- LaCe2RhPd2Pb3 (Amm2, #38): DFT (r2SCAN) plasma frequency 1.90 eV, Fermi-surface rms average of v_F 2.63 ×10⁵ m/s, ρ_0λ product 39.4 ×10⁻¹⁶ Ω m², plasma frequency along the direction where it is lowest 1.57 eV, maximum Drude plasma frequency 2.41 eV, ρλ along the most favorable axis 25.5 ×10⁻¹⁶ Ω m²
- half-Heusler titanium nickel tin (210), spin-unpolarized: r2SCAN+rVV10 E_surf 2.39 J m⁻²
- rhodium trifluoride (RhF3) (R-3c, #167), Cu_i center, in the growth regime where the defect forms most readily: r2SCAN with HSE06 band edges defect formation enthalpy with the Fermi energy at midgap 2.41 eV
- YHfAu4 (P4/mmm, #123): DFT (PBEsol) mean density of states in a window of roughly ±0.2 eV centred on E_F 0.308 states/eV per atom, intraband plasma frequency ω_p (isotropic average) 3.832 eV, basal-plane Drude plasma energy ħω_p 4.396 eV, unscreened plasma frequency along c 2.323 eV, mean ρ_0 × λ over crystal directions 21.63 10⁻¹⁶ Ω m², product of resistivity and electron mean free path in the ab plane 16.41 10⁻¹⁶ Ω m²
- layered perovskite BaLa2In2O7, K_Ba center: r2SCAN with HSE06 band edges (remark: further charges may be stable) no. of unpaired e⁻ (charge 0) 1, no. of unpaired e⁻ (charge -1) 0.00
- RbBa2IO6 (R-3, #148): DFT (r2SCAN) average volume of rubidium atoms by Bader partitioning 21.8 Å³, average volume of barium atoms by Bader partitioning 25.5 Å³, average volume of iodine atoms by Bader partitioning 8.4 Å³, average volume of oxygen atoms by Bader partitioning 15.3 Å³
- NbV5Ir2 (P-4m2): DFT (r2SCAN) average interband ε₂ between 800 and 2500 nm 63
- wolframite-type InVO4 (P2/c), In on V's site: hybrid DFT (HSE06) (-1/-2) charge transition level above the VBM 0.90 eV, (-1/-2) charge transition level below the CBM 2.14 eV
- Mg14NiVO16 (Pmmm): r2SCAN+U energy above hull (E_hull) 32 meV per atom, ρ 3.92 g/cm3
- Pd2NiSi (Cmcm, #63): DFT (r2SCAN) volume-normalized absorption cross section of a small nanosphere in water (400–700 nm) 20 μm²/μm³, volume-normalized absorption cross section of a small nanosphere in water (700–1350 nm) 5.5 μm²/μm³
- Hf2AgNi (Amm2): DFT (PBEsol) Poisson's ratio (Voigt–Reuss–Hill average) 0.395, polycrystalline longitudinal sound velocity 3.852 km/s, transverse sound velocity v_t of the polycrystalline aggregate 1.602 km/s, Debye temperature (elastic) 207.7 K
- MnAgZn6 (P4/mmm, #123): DFT (r2SCAN) R at λ = 450 nm 64 %, R at λ = 550 nm 66 %, R at λ = 633 nm 68 %, R at λ = 650 nm 69 %
- YSc2GaC (P4/mmm, #123): DFT (r2SCAN) bulk modulus B_0 98 GPa
- Fe2TiSi (Fm-3m, #225), Ga_Si center, in the growth regime where the defect forms most readily: r2SCAN with HSE06 band edges defect formation enthalpy with the Fermi energy at midgap -0.03 eV
- Sr2Pt6GaB (R-3m, #166): DFT (r2SCAN) ε_2^inter(3 eV) 11, ε_2^inter(5 eV) 5.3
- Cs5Br4Cl (Immm): r2SCAN + SOC valence-band spin splitting 0.00 meV, linear-in-k valence-band spin-splitting parameter 0.00 eV Å, spin splitting of the conduction band 0.00 meV, linear spin-splitting coefficient of the conduction band 0.00 eV Å
- MoRu6Co (Cmm2, #35), ε = +1.6% along [010], all other strain components zero: DFT (PBEsol) mean density of states in a window of roughly ±0.2 eV centred on E_F 0.994 states/eV per atom, energy relative to the unstrained structure 6.245 meV per atom, uniaxial normal stress (compression negative) 9.515 GPa
- Hf2CuAs (P21/m): DFT (r2SCAN) average Hf Bader charge 1.44 e, average Cu Bader charge -1.28 e, average As Bader charge -1.59 e
- NH4GaBP2O8(OH) (P21/c, #14): DFT (r2SCAN) 4p orbital population per Ga atom (occupied states) 0.8, centroid of the occupied Ga 4p PDOS (E_VBM = 0) -5.02 eV, 2p orbital population per B atom (occupied states) 1.1, centroid of the occupied B 2p PDOS (E_VBM = 0) -6.52 eV, 3p orbital population per P atom (occupied states) 1.1, centroid of the occupied P 3p PDOS (E_VBM = 0) -5.21 eV
- ZrNb2Rh5 (Pbam, #55): DFT (r2SCAN) magnitude of the Nb quadrupole coupling constant 18.1 MHz, highest nuclear quadrupole resonance frequency of niobium 2.97 MHz
- arsenopyrite-type iridium pernitride, under uniaxial strain of +1.5% in the [100] direction: DFT (PBEsol) calculated smallest direct gap 0.981 eV
- InVF6 (P-31c, #163): hybrid DFT (HSE06) maximum absolute local magnetic moment on V (atomic-sphere integration) 1.56 Bohr magnetons
- Ca4CuAuN2 (Amm2, #38): DFT (r2SCAN) (remark: metallic, and in good metals electrons carry most of the heat) bulk/shear modulus ratio 1.73, speed of longitudinal sound waves 4.71 km/s, shear sound velocity 2.69 km/s, v_m 2.99 km/s, characteristic Debye temperature Θ 331 K, minimal lattice thermal conductivity (k_min) 0.78 W/mK
- CsNa2SbO4 (I-42m, #121): r2SCAN+D3(BJ) E_form -1.75 eV per atom
- magnesium metagermanate (MgGeO3) (Pmma, #51): rev-vdW-DF2 (remark: doubtful) lowest q = 0 optical phonon frequency ν_opt (minus sign if imaginary) -62.41 cm^-1
- L12 FeNi3 (Pm-3m, #221): DFT (LDA) isotropic modulus of rigidity 117 GPa, Young's modulus (isotropic average) 303 GPa, polycrystalline Poisson's ratio ν 0.298, C11 349 GPa, C12 202 GPa, C13 202 GPa [experiment: C11 246 GPa (298 K), C12 148 GPa (298 K)]
- Pd2PtTe4 (C2/m, #12): DFT (r2SCAN) Pd 4d contribution to N(E_F) in states per eV per Pd atom 0.33, Pt 5d contribution to N(E_F) in states per eV per Pt atom 0.30, Te 5s contribution to N(E_F) in states per eV per Te atom 0.037, Te 5p contribution to N(E_F) in states per eV per Te atom 0.49
- Sr3Fe2NbO9 (P-3m1): r2SCAN+U spectral position of the reflectivity minimum 680 nm, reflectance at the dip minimum 12 %
- LaCrSbO6 (Cc, #9), for T = 300 K: r2SCAN+U median mean free path of heat carriers 22 nm, v_median of heat-carrying phonons 2.9 km/s, median relaxation time τ of the heat carriers 7.8 ps
- GdPtF7 (P21/c, #14): DFT (r2SCAN) maximum spin moment within an atomic sphere 6.84 Bohr magnetons, relative energy of the lowest-lying non-altermagnetic spin structure (lowest altermagnet taken as zero) 0.0 meV per magnetic atom
- Sr4Ni3O9 (P321, #150): r2SCAN+U (remark: without LO-TO splitting) highest-frequency Γ mode without LO–TO splitting 674 cm^-1
- Cu2ZnSiSe3S (Cm, #8): DFT (r2SCAN) volume per atom 20.3 Å^3/atom